First-principles data

| Crystal | Space group | Case | Functional | Result |
|---|---|---|---|---|
| magnesium zinc oxide (Mg5ZnO6) | #12 | oxygen on the magnesium site | the study of a defect in DD-RSH-CAM (on r2SCAN's structures) | DD-RSH-CAM depth of the defect's deepest level from the nearer band edge 3.21 eV |
| Au-Ag compound Au2Ag3 | #166 | - | DFT (r2SCAN) | density of states N(E) averaged over approximately E_F ± 0.2 eV 0.255 states/eV per atom |